DFT results

| formula | space group | functional | result |
|---|---|---|---|
| rhombohedral Rb<sub>5</sub>InPb<sub>8</sub> intermetallic | R-3m | r2SCAN shifted to the HSE06 gap+SOC | refractive index perpendicular to the c axis at 589 nm 2.42; c-axis refractive index at 589 nm 3.93 |
| Al2GeSe | I-42d | r²SCAN | elastic tensor component C<sub>11</sub> 93.1 GPa; elastic tensor component C<sub>12</sub> 49.4 GPa; elastic tensor component C<sub>13</sub> 45.7 GPa; elastic tensor component C<sub>33</sub> 99.7 GPa; elastic tensor component C<sub>44</sub> 45.2 GPa; elastic tensor component C<sub>66</sub> 48.6 GPa |